DFT results

When NbBr4 (space group C2/m) is calculated with r²SCAN and r²SCAN+rVV10, the static permittivity is 7.8. We ran r²SCAN on pyrochlore praseodymium stannate and found that its static permittivity is 16.8.